Computed values

According to r²SCAN, K2Zr2SnO7 (space group Pnma, No. 62) has a volume of the conventional unit cell (48 atoms) of 696.5 Å³.
At the r2SCAN+rVV10 level, NaLi(BF4)2 (space group P-4, No. 81) shows a volume of the conventional unit cell of 184.3 Å³ and a number of formula units Z of 1.
At the PBEsol level, Ti8Cr (space group I4/mmm) shows a volume of the conventional unit cell of 286.8 Å³, a number of atoms in the cell of 18 and a volume per atom of 15.93 Å³.
At the r²SCAN level, AlF3 (aluminium trifluoride) (space group P6_322, No. 182) shows a volume of the conventional unit cell (8 atoms) of 77.60 Å³.
According to r²SCAN, TlAtF6 (space group P3m1, No. 156) has a volume of the conventional unit cell (8 atoms) of 167.5 Å³.
According to PW91, InH2F (space group P4/mmm) has a volume of the conventional unit cell of 63.27 Å³ and a number of atoms in the cell of 4.
At the rev-vdW-DF2 level, Sn3Ti2Se7Te3 (space group P3m1, No. 156) shows a volume of the conventional unit cell (Z = 1) of 390.8 Å³.
According to PET-MAD-S 1.6+D3(BJ) (machine-learned potential), InP (indium monophosphide) has a volume of the conventional unit cell (8 atoms) of 202.9 Å³.
According to rev-vdW-DF2, Ge4SSe3 (space group Pm, No. 6) has a volume of the conventional unit cell of 182.6 Å³ and a number of formula units Z of 1.
At the r²SCAN level, Rb4Na2AsP (space group P-6m2, No. 187) shows a volume of the conventional unit cell of 279.2 Å³ and a number of formula units Z of 1.
At the PET-OMat-S (machine-learned potential) level, IrAg2NiAl4 (space group Fmm2) shows a volume of the conventional unit cell (32 atoms) of 465.0 Å³.
At the r²SCAN level, Rb2AuCuSe2 (space group C2/m, No. 12) shows a volume of the conventional unit cell (12 atoms) of 412.1 Å³.
According to HSE06, ordered AuGaS1.5Se0.5 (space group C2, No. 5) has a volume of the conventional unit cell (16 atoms) of 354.0 Å³.
According to r2SCAN+rVV10, YBiSe3 (space group Pna2_1, No. 33) has a volume of the conventional unit cell (Z = 4) of 573.2 Å³.
At the PBEsol level, KF (space group Fm-3m) shows a volume of the conventional unit cell of 149.7 Å³ and a number of atoms in the cell of 8.
According to r²SCAN, RaAg2Au4 (space group C2/m) has a volume of the conventional unit cell (154 atoms) of 3545 Å³ and a volume per atom of 23.02 Å³.
According to MACE-MPA-0 (machine-learned potential), Cs2BeO2 (space group I4/mmm, No. 139) has a volume of the conventional unit cell (10 atoms) of 257.6 Å³.
According to r²SCAN, TiSi2C3 (space group Imm2, No. 44) has a volume of the conventional unit cell (12 atoms) of 135.0 Å³ and a volume per atom of 11.25 Å³.
According to r²SCAN, La4Cu4AsP3 (space group Imm2, No. 44) has a volume of the conventional unit cell of 488.4 Å³, a number of formula units Z of 2 and a volume per atom of 20.35 Å³.
At the r2SCAN+rVV10 level, Ni3AgSn3 (space group Cm, No. 8) shows a volume of the conventional unit cell of 236.8 Å³, a number of atoms in the cell of 14 and a volume per atom of 16.92 Å³.
At the MACE-MPA-0 (machine-learned potential) level, Al4PAs2Sb (space group Pmm2) shows a volume of the conventional unit cell of 191.6 Å³, a number of formula units Z of 1 and a volume per atom of 23.95 Å³.
According to EAM (force field), Ni (nickel) has a volume of the conventional unit cell (4 atoms) of 43.60 Å³.
At the LDA level, LaIrSiC (space group P4/nmm, No. 129) shows a volume of the conventional unit cell (Z = 2) of 133.9 Å³.
At the LDA level, Mg2SeI2 (space group P-3m1, No. 164) shows a volume of the conventional unit cell (Z = 1) of 135.4 Å³.
According to r2SCAN+rVV10, hexagonal cobalt monoselenide has a volume of the conventional unit cell (Z = 2) of 61.64 Å³.
According to r2SCAN+rVV10, SrLu2Po4 (space group P2/m, No. 10) has a volume of the conventional unit cell (Z = 1) of 261.5 Å³ and a volume per atom of 37.36 Å³.
According to MEAM (force field), V10Co (space group C2/m) has a volume of the conventional unit cell (22 atoms) of 295.7 Å³.
At the HSE06 level, Zn5In2Te4Se4 (space group C2, No. 5) shows a volume of the conventional unit cell of 848.0 Å³, a number of atoms in the cell of 30 and a volume per atom of 28.27 Å³.
According to HSE06, BaSr3Cl4F4 (space group I4mm, No. 107) has a volume of the conventional unit cell of 552.6 Å³, a number of formula units Z of 2 and a volume per atom of 23.02 Å³.
According to LDA, Sr3AlO (space group Pm-3m, No. 221) has a volume of the conventional unit cell (5 atoms) of 128.0 Å³.
At the PET-MAD-S 1.6 (machine-learned potential) level, Pd5In (space group R32, No. 155) shows a volume of the conventional unit cell (hexagonal axes) of 281.8 Å³ and a number of atoms in the cell of 18.
According to PBEsol, Ga6NSb2PAs2 (space group Pm) has a volume of the conventional unit cell (Z = 1) of 263.4 Å³.